With r2SCAN+rVV10, we obtain for Sb4S5Cl2 (space group Pnma) a mean energy of the filled chlorine 3p states measured from the valence band edge of -2.96 eV.
With r2SCAN+rVV10, we obtain for K$_{2}$HfBr$_{5}$Cl (space group I4mm, tetragonal) a mean energy of the filled chlorine 3p states measured from the valence band edge of -2.19 eV.
Calculations on Cl$_7$RuTl$_3$ (space group Cm) with r2SCAN+rVV10 yield a mean energy of the filled chlorine 3p states measured from the valence band edge of -2.78 eV.
With r2SCAN+rVV10, we obtain for RbAgPaSe3 (space group Cmcm) a mean energy of the filled protactinium 5f states measured from the valence band edge of -0.97 eV, a Se 4p electron count per atom (filled states) of 4.6 and a mean energy of the filled selenium 4p states measured from the valence band edge of -3.15 eV.